First-principles data

| Formula | Symmetry | System | Theory | Remark | Result |
|---|---|---|---|---|---|
| InAsS3 | Cmc21 | Sn on In's site | r2SCAN+rVV10 with HSE06 band edges | - | (+1/-1) level relative to the valence band maximum 0.97 eV; (+1/-1) level's depth below the conduction band minimum 0.53 eV |
| Mg2 S4 Se1 Zn3 | I-4m2, no. 119 | nitrogen incorporated on the sulfur sublattice, Wyckoff 4f, x = 0, y = 0.5, z = 0.64 | DD-RSH-CAM | - | (0/-1) level relative to the valence band maximum 1.18 eV; (0/-1) level's depth below the conduction band minimum 3.07 eV |
| monoclinic gallium oxide | - | complex formed by sulfur incorporated on the oxygen sublattice and fluorine incorporated on the oxygen sublattice | r²SCAN | the host may rearrange around F_O–S_O(+5); F_O–S_O(+5) may not be converged | (+5/+3) level relative to the valence band maximum -0.01 eV |
| 8H-zinc sulfide | - | sulfur self-interstitial | r2SCAN with HSE06 band edges | further charges may be stable | (+1/0) level relative to the valence band maximum 0.68 eV; (+1/0) level's depth below the conduction band minimum 2.71 eV; (0/-2) level relative to the valence band maximum 3.08 eV; (0/-2) level's depth below the conduction band minimum 0.30 eV |
| Cd2ZnO3 | Imm2 | interstitial O | r2SCAN with HSE06 band edges | - | (+1/0) level relative to the valence band maximum 0.62 eV; (+1/0) level's depth below the conduction band minimum 0.64 eV |
| zinc-blende MgSe | F-43m | Br on Se's site | HSE | - | (+1/0) level relative to the valence band maximum 3.60 eV; (+1/0) level's depth below the conduction band minimum 0.07 eV |
| Ag3 Bi1 O3 | I41, no. 80 | silver vacancy, site 8b, x/a = 0.03, y/b = 0.59, z/c = 0.12 | HSE | further charges may be stable | (0/-1) level relative to the valence band maximum 0.12 eV; (0/-1) level's depth below the conduction band minimum 2.49 eV |
| 4H-SiC | P63mc | B on C's site next to interstitial C | r²SCAN | B_C–C_i(+3) has rearranged away from the named sites; B_C–C_i(+2) has rearranged away from the named sites | (+3/+2) level relative to the valence band maximum 0.52 eV |